Computed values

Calculations on BaPbAg2Te2F2 [P4mm] with PET-MAD-S 1.6 (machine-learned potential) yield a volume per atom of 24 Å^3/atom.